Calculated properties

Q: What does r2SCAN give for a random alloy of CdSiAsP in I-42d?
A: The mean atomic volume is 22.5 Å³/atom.